Simulation summary

Q: What does DFT-HSE06 give for Sc8V7O32N [I-42m, #121]?
A: The volume of the conventional unit cell (Z = 2) is 1096 Å³ and the volume per atom is 11.42 Å³.

Task: estimate the DFT-PBEsol result for AlN [Fm-3m].
Answer: unit cell volume (Z = 4) 66.13 Å³

Q: What does DFT-PBE give for CaBaSb4O12 [P-31m, #162]?
A: The conventional cell volume is 282.5 Å³, the number of atoms in the cell is 18 and the volume per atom is 15.69 Å³.

Q: What does DFT-PBEsol give for Mg2CdTi3Ru3Ir3 [Imm2]?
A: The unit-cell volume is 350.1 Å³ and the number of formula units Z is 2.

Q: What does DFT-PBEsol give for Al2FeCrGe2 [P-4m2, #115]?
A: The cell volume V is 87.02 Å³ and the number of atoms in the cell is 6.

Q: What does PBE+D3(BJ) give for Ta4S3Se5 [Pm, #6]?
A: The conventional cell volume (12 atoms) is 247.4 Å³.

Q: What does DFT-PBEsol give for Al2Hf [Fd-3m, #227]?
A: The cell volume V is 408.5 Å³ and the number of formula units Z is 8.

Q: What does PET-OMat-S+D3(BJ) (machine-learned potential) give for PdBaSeS [P2_1/m, #11]?
A: The unit-cell volume (8 atoms) is 210.7 Å³.

Q: What does rev-vdW-DF2 give for Cs4O [I41/amd]?
A: The conventional cell volume (Z = 4) is 1539 Å³.

Task: estimate the DFT (LDA) result for Li3PSe2S2 [Fmm2, #42].
Answer: unit-cell volume (32 atoms) 632.8 Å³ and volume per atom 19.78 Å³

Task: estimate the DFT-PBE result for TaGaC2 [P6_3mc, #186].
Answer: unit-cell volume 111.7 Å³ and number of atoms in the cell 8

Task: estimate the PBE+D3(BJ) result for Mo3VS8 [P-6m2].
Answer: unit cell volume (Z = 1) 204.8 Å³